DFT results

1. Rb2CuFeF6 (space group #225): r2SCAN unit cell volume 574.8 Å³, number of formula units Z 4
2. Sr2TaN3 (space group C2/c): r2SCAN unit cell volume 853.4 Å³, number of atoms in the cell 48
3. zinc monoxide: r2SCAN+rVV10 unit cell volume 47.00 Å³, number of formula units Z 2, volume per atom 11.75 Å³
4. K2BiPb3 (space group #166): revPBE unit cell volume (hexagonal axes, Z = 3) 695.6 Å³